We ran r2SCAN+rVV10 on rhombohedral Sc7PBr12 in R-3 and found that its ΔEf is -1.83 eV atom⁻¹.